Calculated properties

Calculations on a (101) slab of Ga3Y5 (P4/ncc) (top layer Y, then a half layer of Ga, Y and 2 Ga) with r2SCAN meta-GGA yield an outward relaxation of surface Y atoms relative to the slab center of -0.41 Å.

Calculations on a (001) slab of chalcostibite CuSbS2 (Pnma) (top layer Sb, then S) with r2SCAN+rVV10 yield an outward relaxation of surface Sb atoms relative to the slab center of -0.09 Å.

Calculations on a (110) slab of Ca2As (I4/mmm) (top layer a half layer of Ca, then CaAs) with r2SCAN+rVV10 yield an outward relaxation of surface Ca atoms relative to the slab center of -0.05 Å.

With r2SCAN meta-GGA, we obtain for the (100) surface of FeBe5 (F-43m) (ending in half a plane of Be over 2 Be) an outward relaxation of surface Be atoms relative to the slab center of -0.47 Å.